1. AuPd3Ba6 [No. 11]: DFT-r2SCAN mean Bader basin volume (Ba) 34.7 Å³, mean Bader basin volume (Pd) 43.9 Å³, mean Bader basin volume (Au) 46.5 Å³
2. LuAgSe2 [P-3m1]: r²SCAN shifted to the HSE06 gap computed onset above band gap 0.57 eV, onset of direct absorption at 10 per μm 2.82 eV, direct absorption at 589 nm 0.00 per μm, efficiency of an ideal solar cell 0.5 μm thick by direct absorption 7.7 %